Computed values

According to r2SCAN+rVV10 with dielectric-dependent hybrid r2SCAN band edges, the tetragonal AlInP2 (001) [zincblende (100)]/tetragonal ZnSnP2 (100) heterojunction, coincidence cell 3 (remark: not checked against measurements) has a barrier height for holes going from the film to the substrate of -0.41 eV and a barrier height for electrons going from the substrate to the film of 0.18 eV.
According to r2SCAN+rVV10 with HSE06 band edges, the cubic RuSe2 (100)/orthorhombic Sr3P4 (100) heterojunction has a barrier height for holes going from the film to the substrate of -0.08 eV and a barrier height for electrons going from the substrate to the film of -0.36 eV.